Simulation summary

Crystal	Symmetry	Theory	Remark	Result
CoGa2TeO6	C2/c	r2SCAN+U	-	energy above hull (E_hull) 59 meV/atom; density 5.81 g/cm³; ΔE_f with SOC -1.661 eV per atom
Li2CaZnF6 (lithium calcium zinc fluoride)	R3	DFT (r2SCAN)	-	energy above hull (E_hull) 50 meV/atom; cohesive energy E_c 4.47 eV per atom; density 3.50 g/cm³
CaCuIrO5	P-1	r2SCAN+U	-	energy above hull (E_hull) 41 meV/atom; density 6.59 g/cm³; ΔE_f with SOC -1.474 eV per atom
AgIrTeO6	P-31c	DFT (r2SCAN)	-	energy above hull (E_hull) 22 meV/atom; cohesive energy E_c 4.03 eV per atom; density 7.50 g/cm³; ΔE_f with SOC -0.780 eV per atom
PuO(AsO4)	C2/c	DFT (r2SCAN)	-	energy above hull (E_hull) 35 meV/atom; cohesive energy E_c 5.04 eV per atom; density 6.05 g/cm³; ΔE_f with SOC -2.185 eV per atom
KNaSmTaO5	P4/nmm	DFT (r2SCAN)	4f levels left out	energy above hull (E_hull) 0.0 meV/atom; density 5.90 g/cm³; ΔE_f with SOC -2.977 eV per atom
Tutton salt Tl2Cu(SO4)2·6H2O	-	r2SCAN+U	-	energy above hull (E_hull) 0.0 meV/atom; density 3.80 g/cm³; ΔE_f with SOC -1.228 eV per atom
CaMg30SnO32	P4/mmm	DFT (r2SCAN)	-	energy above hull (E_hull) 83 meV/atom; cohesive energy E_c 5.16 eV per atom; density 3.73 g/cm³; ΔE_f with SOC -2.853 eV per atom
CoAl2Cr3S8 (cobalt aluminum chromium sulfide)	R3m	DFT (r2SCAN)	-	energy above hull (E_hull) 0.0 meV/atom; cohesive energy E_c 4.36 eV per atom; density 3.55 g/cm³
RaLa3Sc4O11(OH)	Pm	DFT (r2SCAN)	-	energy above hull (E_hull) 46 meV/atom; cohesive energy E_c 6.64 eV per atom; density 6.08 g/cm³; ΔE_f with SOC -3.505 eV per atom
InGa2PaCl8 (indium gallium protactinium chloride)	P2/m	r2SCAN+rVV10	-	energy above hull (E_hull) 135 meV/atom; cohesive energy E_c 3.65 eV per atom; density 3.45 g/cm³; ΔE_f with SOC -1.483 eV per atom
C12H10Cl2Cu2N2	P21/c	r2SCAN+rVV10	-	energy above hull (E_hull) 240 meV/atom; cohesive energy E_c 4.96 eV per atom; density 2.19 g/cm³